* RbPtUTe3 [No. 63]: r2SCAN+rVV10 electric field gradient (EFG) Vzz at rubidium nuclei 1.38 ×10²¹ V/m², Rb NQCC (absolute value) 4.47 MHz, frequency of the uppermost Rb NQR line 2.24 MHz
* Ca5Zn4Ga [No. 123], (110) surface plane, 10.2 Å thick film: r2SCAN+SOC (remark: doubtful: it includes the strain energy of another functional's geometry) surface energy 0.73 J m⁻²
* SrCuZnGe2 [I-4m2]: r2SCAN mean Bader charge on strontium atoms 1.37 e, mean Bader charge on copper atoms -0.12 e, mean Bader charge on zinc atoms 0.17 e, mean Bader charge on germanium atoms -0.71 e
* Bi2VO5 [C2/c]: r2SCAN+U (remark: not an altermagnet) spin polarisation of the current along its most favourable direction 0.00 %, maximum altermagnetic spin splitting 0.00 eV, mean altermagnetic band splitting 0.000 eV
* CsZnH3 [No. 14]: r2SCAN largest phonon frequency in the Brillouin zone 1691 cm^-1, average phonon frequency ⟨ω⟩ 590 cm^-1, first-moment Debye temperature 1131 K, width of the largest phonon bandgap 227 cm^-1, vibrational energy at 0 K 109.7 meV atom⁻¹, constant-volume specific heat capacity at 298 K 0.375 J/(g K)
* Ba8Bi4OF2 [No. 139]: HSE06+SOC undoped electrical conductivity over relaxation time along the a axis at 300 K 0.0016 ×10¹⁸ per Ω m s, undoped electrical conductivity over relaxation time along the a axis at 600 K 0.14 ×10¹⁸ per Ω m s, undoped electrical conductivity over relaxation time along the a axis at 900 K 0.79 ×10¹⁸ per Ω m s
* FeWO3F2 [No. 63]: r2SCAN+U mean atomic spin moment of iron including its induced spin density 4 Bohr magnetons
* Zr2RhAl [No. 38]: r2SCAN density of states at the Fermi energy 0.70 per eV per atom
* CaPbTeBr2 [No. 10]: TASK electron effective mass m* 0.43 m_e
* FeCo [Fd-3m], (110) surface, ending in FeCo over FeCo: r2SCAN azimuthally averaged tensile surface stress 2.5 N/m
* LaZn3As3 [Pnma]: r2SCAN electron effective mass m* 0.34 m_e
* LaAuGa5 [No. 123]: r2SCAN electric field gradient (EFG) Vzz at lanthanum nuclei 0.59 ×10²¹ V/m², asymmetry parameter of the electric field gradient at La 0.00, La NQCC (absolute value) 2.95 MHz, frequency of the uppermost La NQR line 0.633 MHz
* cubic CdTe(100)/tetragonal ThOS(001): r2SCAN+rVV10 ideal work of separation 0.326 J m⁻², smallest cross-interface atomic separation 2.77 Å, interface dipole Δ 0.127 eV
* Ca2Ir4AlSi3 [No. 115]: r2SCAN color coordinate L* 77, color coordinate a* 3, b* 2, CIELAB chroma C* 3
* PtCuAgZn [No. 99]: HSE06 lowest optical-branch frequency at the BZ center (negative for an imaginary mode) 91.14 cm^-1
* F-43m InSb(110) on Pnna GeAsSe(001): r2SCAN+rVV10 with HSE06 band edges valence-band offset (InSb minus GeAsSe) 1.33 eV, conduction-band offset (InSb minus GeAsSe) -0.860 eV
* Tl2SbF5 [No. 63]: r2SCAN+rVV10 electron occupation of the 6s subshell per thallium atom 1.9, centre of gravity of the occupied Tl 6s states with respect to the top of the valence band -2.41 eV, electron occupation of the 6p subshell per thallium atom 0.5, centre of gravity of the occupied Tl 6p states with respect to the top of the valence band -3.75 eV, electron occupation of the 5s subshell per antimony atom 1.5, centre of gravity of the occupied Sb 5s states with respect to the top of the valence band -5.59 eV
* C15H13F [Cc], C vacancy, site 4a at 0.05 0.09 0.11, in equilibrium with the phases into which the crystal would decompose: r2SCAN+rVV10 with HSE06 band edges E_form at the VBM (q = +1) 1.04 eV, E_form at the VBM (q = 0) 0.69 eV, E_form at the VBM (q = -1) 5.20 eV
* Ti2Pt3 [C2/m]: HSE06 atomic volume 15.3 Å³/atom
* In2SeS2 [No. 164], electrons as charge carriers: HSE06+SOC absolute Seebeck coefficient S(T = 600 K) at doping level N = 1e+18 cm⁻³ -517 uV/K, absolute Seebeck coefficient S(T = 600 K) at doping level N = 1e+19 cm⁻³ -321 uV/K, absolute Seebeck coefficient S(T = 600 K) at doping level N = 1e+20 cm⁻³ -143 uV/K, absolute Seebeck coefficient S(T = 600 K) at doping level N = 1e+21 cm⁻³ -42 uV/K
* aluminum orthovanadate [No. 82]: r2SCAN ordinary refractive index 1.572, refractive index for light polarized along the c axis 1.574
* Co4Pd3Pt2 [No. 12], using the Co4Pd3Ni2 cell parameters: PBEsol+DMFT largest local d moment surviving at long times in the paramagnet 1.185 Bohr magnetons, max. d-shell μ_inst 1.741 Bohr magnetons, QP mass enhancement 2.452
* KBa3Hf3O8F3 [No. 129], spin-restricted: r2SCAN+rVV10 atomic volume 14.9 Å³/atom
* La2ScZnO [P4/mmm]: r2SCAN spectral reflectance R(λ) at 450 nm 53 %, spectral reflectance R(λ) at 550 nm 61 %, spectral reflectance R(λ) at 633 nm 59 %, spectral reflectance R(λ) at 650 nm 57 %